- orthorhombic VInO₄: PBEsol+DMFT largest persistent d-electron local moment in the paramagnet 0.031 μ_B, largest equal-time local magnetic moment of any d shell 1.476 μ_B
- SrNaBO₃ in P2₁/c, #14: r2SCAN meta-GGA mean atomic volume 12.1 Å³ per atom
- La3CuSiSe7 in P63, holes: r2SCAN + SOC thermopower at 600 K for a doping level of 1e+18 cm⁻³ 643 uV/K, thermopower at 600 K for a doping level of 1e+19 cm⁻³ 446 uV/K, thermopower at 600 K for a doping level of 1e+20 cm⁻³ 254 uV/K, thermopower at 600 K for a doping level of 1e+21 cm⁻³ 84 uV/K
- F-43m CuCl(110) on Fd-3m Si(110), fit 2: r2SCAN+rVV10 with dielectric-dependent hybrid r2SCAN band edges (remark: this method missed its lab check) conduction band step from Si to CuCl 1.47 eV
- V₄Zn₂O₉ in P1̄, #2: r2SCAN+U total magnetic moment per atom 0.40 Bohr magnetons per atom
- Na2Hf2ZrS6 in C2/m: r2SCAN meta-GGA mean net atomic charge of Na from Bader analysis 0.87 e, mean net atomic charge of Hf from Bader analysis 2.10 e, mean net atomic charge of Zr from Bader analysis 2.00 e, mean net atomic charge of S from Bader analysis -1.32 e
- Cs2RbIrCl6 in Fm-3m: r2SCAN + SOC valence-band spin splitting 0.00 meV, VB spin-splitting coefficient α 0.00 eV Å, spin splitting of the conduction band 0.00 meV, CB spin-splitting coefficient α 0.00 eV Å
- X2-Lu₂SiO₅ in C2/c, #15, (001) face, Lu termination above O and O, from the bulk band edges: HSE06 hybrid DFT surface electron affinity (EA) 0.57 eV
- La₅SbTe₄ in I4/mmm, #139: r2SCAN+rVV10 density of states at the Fermi level 0.62 per eV per atom
- Ni₇Na₂O₁₄ in P1̄, #2, temperature: 300: Boltzmann equation in PET-OMat, on a structure that the potential relaxed and DFT didn't (remark: without scattering by spins) κ_L along b at 300 K (BTE, MLIP) 2.02 W/(m K), c-axis lattice thermal conductivity at 300 K from the Boltzmann transport equation with a machine-learned potential 3.19 W/(m K)
- NbSe₂ contact to monolayer BiOBr: r2SCAN+rVV10 W_ad (unrelaxed) 0.230 J/m2, interlayer spacing at the contact 3.397 Å, work function Φ of the contact 5.784 eV, vacuum level shift on adding the 2D layer -0.091 eV
- In₂S₃ in I4₁md, #109, n-type carriers: HSE06 + SOC thermopower at 600 K for a doping level of 1e+18 cm⁻³ -431 uV/K, thermopower at 600 K for a doping level of 1e+19 cm⁻³ -239 uV/K, thermopower at 600 K for a doping level of 1e+20 cm⁻³ -86 uV/K
- Zr₂As₂O₁₂S in Cc, #9: r2SCAN meta-GGA Fröhlich coupling constant α for holes 8.45, effective longitudinal optical phonon frequency 72 meV
- B₂CS in I4̄2d, #122: DFT-LDA E_form -0.29 eV per atom
- Ba2Fe2Si2C in C2/m: r2SCAN meta-GGA single-crystal elastic constant C11 117 GPa, single-crystal elastic constant C12 6.6 GPa, single-crystal elastic constant C13 24.2 GPa, single-crystal elastic constant C22 100 GPa, single-crystal elastic constant C23 31.3 GPa, single-crystal elastic constant C33 66.8 GPa
- Ga₃Ni in Pnma, #62: r2SCAN meta-GGA imaginary dielectric function ε_2 (interband only) at 3 eV 21, imaginary dielectric function ε_2 (interband only) at 5 eV 9.0
- Al₃Ni₄Pt₂Ge₃ in I4/mmm, #139: SevenNet-l3i5 (machine-learned potential) (remark: doubtful: it relaxed to a cell whose proportions differ from the given one's by over 8%) frequency of the lowest Γ-point optical mode (negative values denote imaginary frequencies) -36.41 cm-1
- a-SiO₂/largely crystalline HfO₂ with a layer of (In,Mg)O_x, In:Mg = 75:25: r2SCAN meta-GGA (remark: a learned potential made the glass) V_t shift -0.276 V, thickness increment Δt 2.149 Å, formation energy per cation from the crystalline oxide 0.302 eV
- AlCuTeSe in I2₁2₁2₁, #24, n-type carriers: HSE06 + SOC max. power factor/τ (T = 300 K) 1.7 ×10¹⁰ W/(m K² s), max. power factor/τ (T = 600 K) 6.0 ×10¹⁰ W/(m K² s), max. power factor/τ (T = 900 K) 16 ×10¹⁰ W/(m K² s)
- Al₂Mg₉La in I4₁/amd, #141: r2SCAN meta-GGA free-carrier plasma energy without interband screening 2.88 eV, smallest principal Drude plasma energy ħω_p 2.72 eV, lowest plasmon energy ħω_pl 11.31 eV, localized surface plasmon resonance quality factor −ε_1/ε_2 at 633 nm 0.75, solar absorptance of an opaque sample 26 %, T_vis of a 10 nm film 17 %
- Y₄Sb₃Te in Pmmm, #47: PBEsol + SOC energy below which phonons contribute half of the electrical resistivity at 77 K 15 meV
- GaFe₄Mn in P3m1, #156: r2SCAN meta-GGA calculated VBM–CBM gap 0.00 eV
- Fe₃Mo₃C in Fd3̄m, #227: r2SCAN meta-GGA Mo 4d PDOS per atom integrated over occupied states 5.2, E_F-referenced center of mass of the occupied Mo 4d partial DOS -2.93 eV, Fe 3d PDOS per atom integrated over occupied states 6.7, E_F-referenced center of mass of the occupied Fe 3d partial DOS -2.79 eV, C 2p PDOS per atom integrated over occupied states 3.2, E_F-referenced center of mass of the occupied C 2p partial DOS -5.06 eV
- In₂Sc₆B in Fm3̄m, #225: r2SCAN meta-GGA Sc 3d PDOS per atom integrated over occupied states 1.8, E_F-referenced center of mass of the occupied Sc 3d partial DOS -1.56 eV, In 5s PDOS per atom integrated over occupied states 1.3, E_F-referenced center of mass of the occupied In 5s partial DOS -5.83 eV, In 5p PDOS per atom integrated over occupied states 2.9, E_F-referenced center of mass of the occupied In 5p partial DOS -1.85 eV